Q: What does HSE06+D3 give for C$_{15}$H$_{10}$O$_{2}$ (P$\bar{1}$)?
A: The calculated electronic band gap is 2.6 eV.

Q: What does HSE06 give for Sb$_{4}$Te$_{3}$S$_{3}$ (Pmc2$_{1}$)?
A: The calculated electronic band gap is 0.6 eV.

Q: What does HSE06 give for RbHBrF (Cm)?
A: The calculated electronic band gap is 5.9 eV.

Task: estimate the r²SCANh result for the magnesium platinum oxide Mg$_{2}$Pt$_{3}$O$_{8}$ (P6$_{3}$mc).
Answer: calculated electronic band gap 2.5 eV

Q: What does HSE06 give for the manganese titanium nitride MnTiN$_{2}$ (Pna2$_{1}$)?
A: The calculated electronic band gap is 2.5 eV.

Task: estimate the r²SCAN+D4 result for RhBi2 (P-1).
Answer: calculated electronic band gap 0.0 eV
When RhBi2 (phase not stated) is measured, the band gap is 0 eV (a metal, no gap).

Q: What does SCAN0 give for PbZnSe2 (Pmc21)?
A: The calculated electronic band gap is 2.5 eV.

Task: estimate the r²SCAN+D3 result for dichromium nitride (P$\bar{3}$1m).
Answer: calculated electronic band gap 0.0 eV
As measured, it has a band gap of 0 eV (metallic, no gap).

Task: estimate the HSE06 result for the sodium lithium neptunium selenide Na$_{2}$LiNp$_{3}$Se$_{6}$ (C2/m).
Answer: calculated electronic band gap 1.3 eV

Q: What does mBEEF give for magnesium sulfide (P4$_{2}$/mnm) (at 4 GPa)?
A: The calculated electronic band gap is 4.9 eV.

Q: What does HSE06 give for intermetallic AgPt$_{3}$ (Pmmm)?
A: The calculated electronic band gap is 0.0 eV.

Task: estimate the N12 result for Pb2HgSSe2 (P3m1) (on the lattice of Cd2HgSSe2) (remark: doubtful: a control may not isolate what it is meant to, or may not be quite as described).
Answer: calculated electronic band gap 0.2 eV

Q: What does HSE06 give for AcBeH5 (R-3c)?
A: The calculated electronic band gap is 3.0 eV.

Q: What does HSE06 give for defect chalcopyrite HgGa2Te4 (I-4)?
A: The calculated electronic band gap is 1.5 eV.

Task: estimate the mBEEF result for intermetallic TiHfZr$_{2}$ (P4/mmm) (on the lattice of ScHfZr2).
Answer: calculated electronic band gap 0.0 eV

Q: What does HSE06 give for Ac2 K1 S6 U1 (No. 146)?
A: The calculated electronic band gap is 2.8 eV.